Task: estimate the r2SCAN+U result for AsBiNiO₅ (P-1).
Answer: calculated band gap 3.6 eV

Task: estimate the r2SCAN meta-GGA result for O₅TeTl₄ (P-1).
Answer: energy above hull 34 meV/atom, cohesive energy 3.40 eV/atom, density 9.09 g/cm³ and formation energy with spin-orbit coupling -0.852 eV/atom

Q: What does r2SCAN with HSE06 band edges give for C on O's site in Ag2PO3F (C2/c) (site 8f at 0.18 0.34 0.32, in the growth that favours it most)?
A: The formation energy with Fermi level at valence band top (charge +1) is 5.18 eV, the formation energy with Fermi level at valence band top (charge 0) is 6.16 eV, the formation energy with Fermi level at valence band top (charge -1) is 8.01 eV and the formation energy with Fermi level at valence band top (charge -2) is 10.60 eV.

Q: What does r2SCAN+rVV10 give for non-crystalline GeTeSe (atomic ratio Ge:Te:Se = 35:35:30) (remark: a learned potential made the glass)?
A: The density is 4.934 g/cm³, the Young's modulus is 21.512 GPa, the mean coordination is 2.700, the mean bond length is 2.539 Å and the formation energy is -0.058 eV/atom.

Q: What does r2SCAN+rVV10 give for AuClO₃Se (P-1)?
A: The mean electron mass is 1.30 m_e.

Q: What does r2SCAN+U give for CLiO₄V (P2₁/c)?
A: The net moment is 0.3 μB/atom.

Task: estimate the r2SCAN+rVV10 result for AcKS₄Ti (P2₁/m).
Answer: electron mass (along b) 1.1 m_e, electron mass (along c) 2.1 m_e and electron mass (normal to the bc plane) 24 m_e

Q: What does r2SCAN meta-GGA give for Ba₂O₉Ta₅ (P4/mmm)?
A: The elastic constant (C11) is 451 GPa, the elastic constant (C12) is 101 GPa, the elastic constant (C13) is 109 GPa, the elastic constant (C33) is 340 GPa, the elastic constant (C44) is 107 GPa and the elastic constant (C66) is 121 GPa.

Task: estimate the WC result for Al₂As₂In₃P₃ (Imm2) ((001) in-plane biaxial strain of +2%).
Answer: energy relative to the unstrained cell 5.513 meV/atom and mean in-plane stress, positive in tension 1.746 GPa

Q: What does HSE06+SOC give for holes in Sr4HfTi3O12 (Cmmm)?
A: The highest power factor over relaxation time (300 K) is 27 ×10¹⁰ W/(m K² s), the highest power factor over relaxation time (600 K) is 54 ×10¹⁰ W/(m K² s) and the highest power factor over relaxation time (900 K) is 72 ×10¹⁰ W/(m K² s).

Task: estimate the r2SCAN meta-GGA result for Au₃InMg (P2₁/m).
Answer: permittivity at 633 nm (ε1) -19 and permittivity at 633 nm (ε2) 17

Q: What does HSE06 hybrid DFT give for HfPtNiCu (Pmmm)?
A: The lowest optical phonon at the zone centre (negative if imaginary) is 106.9 cm⁻¹.